Calculated properties

With LDA, we obtain for CaSnSeO6 [P312, no. 149] a lowest zone-center optical phonon frequency (negative if imaginary) of 122.5 cm⁻¹, an orientationally averaged electronic relative permittivity εr,∞ of 3.754, a direction-averaged n(0) of 1.938 and a birefringence n∥ − n⊥ relative to the optic axis of -0.193. With r²SCAN+rVV10, we obtain for CsNaHgS2 [Cmme, no. 67] a ΔE_hull of 0.0 meV atom⁻¹, a cohesive energy of 2.77 eV/atom, a density ρ of 4.73 g/cm³ and an energy of formation including the spin-orbit interaction of -1.021 eV/atom. With r²SCAN+rVV10, we obtain for tin(IV) fluoride (SnF4) [I4/mmm, no. 139] a mean on-site interatomic force constant (IFC) for Sn of 537 N/m and a mean on-site interatomic force constant (IFC) for F of 152 N/m. With r²SCAN+rVV10, we obtain for F-43m ZnTe(100) on Fm-3m MgSe(100) an interfacial work of separation of 0.368 J/m2, a shortest interatomic distance across the interface of 2.58 Å and an interface dipole barrier of 0.760 eV. With r²SCAN+U, we obtain for K2CoSi3O8 [P1, no. 1] a depth of the opposite-spin VBM below the overall VBM of 0.61 eV and an E_CBM(opposite spin) − E_CBM of 0.11 eV. With r²SCAN, we obtain for Zn2As2O7 [C2/c] an E_form of -1.5 eV/atom. With r²SCAN+rVV10, we obtain for Hg3Te2I2 [Cmm2] a magnetization M of 0.0 μB per atom. Calculations on ScWN3 [R3c] with GW (G0W0@r²SCAN) yield a theoretical minimum direct energy gap of 2.36 eV, a Z factor at the valence band edge of 0.75, a QP renormalization factor Z_CBM of 0.78, a theoretical band gap with SOC of 2.20 eV and a theoretical minimum direct band gap with spin-orbit coupling of 2.23 eV. Calculations on Ti2FeCoSb2 [R3m, no. 160] with r²SCAN yield a closest Co–Sb contact distance of 2.54 Å, a closest Ti–Co contact distance of 2.55 Å and a closest Ti–Fe contact distance of 2.56 Å. Calculations on Co6Ge2C [P4/mmm, no. 123] with r²SCAN yield an abs. cross section per particle volume (small sphere in water, 400–700 nm) of 13 μm²/μm³ and an abs. cross section per particle volume (small sphere in water, 700–1350 nm) of 4.4 μm²/μm³. With r²SCAN+D3(BJ), we obtain for C13H10N4Te5 [C2, no. 5] (+0.75% (010) biaxial strain) (remark: doubtful) an effective mass of electrons of 4.40 mₑ. Calculations on Co3IrNi2 [P2/m] with r²SCAN yield a magnetization M of 1.3 μB per atom. Calculations on a sheet of Ge3TeSeS4 with r²SCAN (remark: doubtful) yield a CBM depth below vacuum of 5.5 eV. With r²SCAN+rVV10, we obtain for CdSn2S2Br2 [C2/m, no. 12] a density of states effective mass of holes of 3.9 mₑ, a NV (300 K) of 1.9e+20 per cm³ and an E(VB) − E(VB−1) of 0.44 eV. With r²SCAN+rVV10, we obtain for B3 AlSb (110) with a rhombohedral LiCoO2 (10-14) overlayer an interfacial work of separation of 0.74 J/m2, a shortest interatomic distance across the interface of 1.80 Å and an interface dipole barrier of -0.51 eV. Calculations on zinc-blende beryllium selenide [F-43m, no. 216] (-3% (111) biaxial strain) with GFN1-xTB (tight binding) yield an atomic volume of 16 Å3/atom. Calculations on a vertical PtTeSe/In2Se3-oct heterostructure of monolayers with r²SCAN+rVV10 with HSE06 band edges yield a conduction band discontinuity ΔEc (positive if higher in the top layer) of 0.788 eV. Calculations on 1T-hafnium diselenide [P-3m1, no. 164] (under 2 GPa) with rev-vdW-DF2 yield a lowest zone-center optical phonon frequency (negative if imaginary) of 98.05 cm⁻¹. With r²SCAN, we obtain for La3Pd4Ge4 [Immm, no. 71] a plasma energy of 3.38 eV, a square root of the mean-square Fermi velocity of 3.73 ×10⁵ m/s, a resistivity–mean free path product (ρλ) of 18.0 ×10⁻¹⁶ Ω m², a plasma frequency along the direction where it is lowest of 2.56 eV, an ωp,max of 3.99 eV and a product of bulk resistivity and mean free path (ρ0λ) along the optimal axis of 12.6 ×10⁻¹⁶ Ω m². With r²SCAN+rVV10, we obtain for C2H6N4O [P21/c, no. 14] a ΔE_hull of 65 meV atom⁻¹, a cohesive energy of 4.34 eV/atom and a density ρ of 1.51 g/cm³. Calculations on BaPb4S5 [Immm] with r²SCAN shifted to the HSE06 gap + SOC yield a theoretical absorption onset energy minus bandgap of 0.12 eV, a threshold energy for direct absorption of 10 per micrometer of 1.76 eV, an absorption coefficient at 589 nm from direct transitions of 20 per μm and a photovoltaic efficiency limit of a 0.5 μm film from direct optical transitions of 28.6 %. Calculations on a Se antisite on the As site in SbAsSe3 [Pnma, no. 62] with r²SCAN+rVV10 with HSE06 band edges (remark: further charges may be stable) yield a transition level ε(1+/1−) measured from the VBM of 0.56 eV and a transition level ε(1+/1−) measured down from the CBM of 0.38 eV. With r²SCAN, we obtain for Y2CuSn3 [Fmmm, no. 69] an average QTAIM atomic volume of Y of 18.0 Å^3, an average QTAIM atomic volume of Cu of 19.1 Å^3 and an average QTAIM atomic volume of Sn of 30.6 Å^3. With r²SCAN+DMFT at 600 K with a fixed double counting, we obtain for Sc3Ti12MnC16 [Im-3m, no. 229] (double counting: fixed, bands: r2scan, kelvin: 600) a proportion of states on the magnetic ions at the poorer edge of the DMFT band gap, defined as 0 if the gap is absent or set by a broad band of 0.00 %.